compound	space group	method	result
WFe2Zn	Fm-3m	r²SCAN	unit cell volume 207.2 Å³; number of atoms in the cell 16; volume per atom 12.95 Å³
cobalt(II) selenide (CoSe)	P4/nmm	GGA-PBEsol	unit cell volume 68.28 Å³; number of atoms in the cell 4
CaO2OsSe	P4/mmm	MACE-MPA-0 (machine-learned potential)	unit cell volume (5 atoms) 81.63 Å³
tetrataenite (FeNi)	-	r²SCAN	unit cell volume (Z = 1) 22.49 Å³
InLu3Mg2	P-3m1	r²SCAN	unit cell volume 150.2 Å³; number of formula units Z 1
ordered Sc0.875In0.125N	Cmmm	PET-OMAD-S (machine-learned potential)	unit cell volume 362.1 Å³; number of atoms in the cell 32
NbNiO6Sb	P-421m	r²SCAN+U	unit cell volume (Z = 2) 203.6 Å³
Cr5Ga3	I4/mcm	GGA-PBEsol	unit cell volume (32 atoms) 404.5 Å³